Simulation summary

Within r²SCAN, V5Mo4Al [P4/mmm] is found to have a calculated density of 7.69 g cm⁻³. A fluorine dopant on a sulfur site in Cd4TeSeS2 [I-42m] was studied in HSE, where its (+1/0) level relative to the valence band maximum equals 1.57 eV and its (+1/0) level's depth below the conduction band minimum equals 0.02 eV.